DFT results

1. triclinic RhGe₄P₄ (P1, no. 1): DFT (r2SCAN) number of electrons in occupied 3p states per P atom 3.5, occupied P 3p band centre relative to EF -5.07 eV